First-principles data

Ta3N5 (110) covered by KF (100) / r2SCAN+rVV10 / work of separation 0.715 J/m² / shortest distance across 2.08 Å / interface dipole -2.65 eV
indium tungsten oxide In3WO6 (#148) / r2SCAN+U / formation energy -1.81 eV/atom
intermetallic NiAu2Zn, thin film exposing the (110) face, around 8 Å in thickness / HSE06 / theoretical band gap 0.00 eV
CaLaAuSSe2 (Cmcm), at 8 GPa / r2SCAN (remark: doubtful) / mean electron effective mass 0.53 m_e
cobalt indium gallium oxide CoInGa2O6 (#15) / r2SCAN+U / distance to the next valence band of its spin 0.01 eV
rhombohedral bismuth(III) selenide (#166), -1.2% [11-20] uniaxial strain / rVV10 / lowest optical phonon at the zone centre (negative if imaginary) 39.48 cm⁻¹
RuCaBN (#129) / HSE06 / sizes of the largest moments within atomic spheres (Ru) 1.07 μB
Co3Mn/a-HfO2 stack / r2SCAN with HSE06 band edges (remark: a learned potential made the glass; doubtful) / hole barrier 3.597 eV
SnSrGeO5 (#15), (110) face, O termination above Sr, from the bulk band edges / HSE06 / surface ionization energy 8.47 eV
AgMnOTe (P4/nmm) / r2SCAN / net magnetic moment 0.00 μB/atom
copper chromium tantalum sulfide Cu2Cr3TaS8 (#166) / r2SCAN / energy above hull 0.0 meV/atom / cohesive energy 4.53 eV/atom / density 4.86 g/cm³ / formation energy with spin-orbit coupling -0.967 eV/atom
GeSi2S6 (#15) / r2SCAN / strongest infrared line 462 cm-1 / strongest infrared line's intensity 846 km/mol / total infrared intensity 4313 km/mol / highest polar longitudinal frequency 587 cm-1